Simulation summary

| crystal | symmetry | method | result |
|---|---|---|---|
| RhCu7 | Fm-3m | PET-OMat-S (machine-learned potential) | volume of the conventional unit cell 390.6 Å³; number of atoms in the cell 32 |
| hexagonal MoO3 | P-62m | r2SCAN+rVV10 | unit-cell volume 182.0 Å³; number of formula units Z 3 |